compound  space group  method  result
cubic YRh6SnB2  Fm-3m, no. 225  r2SCAN  cell volume V (40 atoms) 568.4 Å³; volume per atom 14.21 Å³
PbAl2ZrO6  P4/mmm  r2SCAN  cell volume V 101.8 Å³; number of formula units Z 1; volume per atom 10.18 Å³
tetragonal Co3Ni2  P4/mmm, no. 123  optB88-vdW  cell volume V 107.8 Å³; number of atoms in the cell 10
tetragonal CdSn3O4  P4mm, no. 99  rev-vdW-DF2  cell volume V 144.3 Å³; number of atoms in the cell 8
Mg3S2Se  R3m  PBEsol  cell volume V (hexagonal axes) 426.8 Å³; number of formula units Z 3
hexagonal Pt3TlPb2  P6/mmm, no. 191  r2SCAN  cell volume V (6 atoms) 137.2 Å³
orthorhombic Rb2PdSe2  Immm, no. 71  PBEsol  cell volume V 286.2 Å³; number of formula units Z 2
tetragonal HfTaGa6  P4/mmm, no. 123  r2SCAN+rVV10  cell volume V 127.7 Å³; number of atoms in the cell 8
trigonal In2N  P-3m1, no. 164  r2SCAN  cell volume V (12 atoms) 234.5 Å³; volume per atom 19.54 Å³
orthorhombic Pt5Al3  Cmmm, no. 65  r2SCAN  cell volume V (Z = 2) 232.9 Å³
orthorhombic Hf2VN4  Cmcm, no. 63  r2SCAN  cell volume V 316.1 Å³; number of atoms in the cell 28
tetragonal Hf2Ru  P4/mmm, no. 123  MACE-MPA-0 (machine-learned potential)  cell volume V 111.6 Å³; number of formula units Z 2
rhombohedral CsTlF2  R-3m, no. 166  HSE06  cell volume V (hexagonal axes) 302.6 Å³; number of atoms in the cell 12
tetragonal Al2NAs  P-4m2, no. 115  LDA  cell volume V 60.95 Å³; number of formula units Z 1; volume per atom 15.24 Å³
monoclinic InGa5AsSb5  Cm, no. 8  PBE  cell volume V (Z = 2) 719.2 Å³
In5P4As  Imm2  GFN1-xTB (tight binding)  cell volume V 537.3 Å³; number of formula units Z 2